Compound & Symmetry & Functional & Remark & Net magnetic moment [μB per formula unit] \\
\hline
Hf$_{2}$Ga$_{3}$Sb & Cmcm & r2SCAN meta-GGA & - & 0.00 \\
Ta$_{5}$VCoSb & Pmm2 & rev-vdW-DF2 & another spin order may be lower & 1.55 \\
BaLaCu2Sb2 & P-6m2 & r2SCAN meta-GGA & - & 0.00 \\
Cu$_{3}$PaS$_{4}$ & P$\bar{4}$3m & r2SCAN+rVV10 & - & 0.00 \\
GdF$_{3}$ & P6$_{3}$/mmc & PBE0-1/3 & - & 7.0 \\
Lu2ZrO5 & P1 & r2SCAN meta-GGA & - & 0.00 \\
SrMgZn4P4 & C2/m & r2SCAN meta-GGA & - & 0.00 \\
MnHfO$_{3}$ & Cmcm & r2SCAN+U & - & 0.00 \\
GaTc4Hf & Cmmm, orthorhombic & r2SCAN meta-GGA & - & 0.00 \\
CdCl2-type NiI$_{2}$ & R$\bar{3}$m & revPBE & it relaxed far from the starting structure & 2.00 \\
1H-CaAlSi & - & r2SCAN meta-GGA & - & 0.00 \\
Mg$_{5}$Se$_{4}$S & Immm & HSE06 hybrid DFT & - & 0.00 \\
TiSn$_{2}$As$_{4}$ & I$\bar{4}$ & r2SCAN+rVV10 & - & 0.00 \\
UMnB$_{4}$ & Pbam & r2SCAN meta-GGA & - & 0.00 \\
TiV$_{2}$C$_{2}$ & R$\bar{3}$m & DFT-LDA & - & 0.00 \\
LiFeAs & P4/nmm & r2SCAN meta-GGA & - & 0.00 \\
MgVBrCl$_{3}$ & P2/m & r2SCAN+U & - & 0.00 \\
Ca$_{6}$As$_{3}$O & Cmc2$_{1}$ & r2SCAN+rVV10 & - & 0.70 \\
LaRuVSi$_{2}$ & I$\bar{4}$m2 & r2SCAN meta-GGA & another spin order may be lower & 0.83 \\
Ti2Mn2Pt2AlGe & P-4m2 & HSE06 hybrid DFT & another spin order may be lower & 1.00 \\
Mn$_{3}$SiO$_{8}$ & P2 & r2SCAN+U & - & 0.00 \\
CsZnVO$_{4}$ & Pna2$_{1}$ & PBE+U & - & 0.00 \\
MgNiO$_{2}$ & P$\bar{6}$m2 & GGA-PBEsol & - & 0.45 \\
CaPtPb & P4/nmm & r2SCAN meta-GGA & - & 0.00 \\